Calculated properties

DFT (r2SCAN) gives Sc3FeAl3Si2 (P-62m) a magnetic moment per formula unit of 0.00 μB.
DFT (r2SCAN) predicts that rhombohedral KNdTe2 (R-3m) (remark: 4f moments left out) has a magnetic moment per formula unit of 0.00 μB.
DFT (r2SCAN) predicts that Bi16AuZr15O56 (P1) (remark: the magnetic order is undecided) has a magnetic moment per formula unit of 1.00 μB.
r2SCAN+U+rVV10 gives Sr2Fe3Sb(PO4)6 (R3) a magnetic moment per formula unit of 5.00 μB.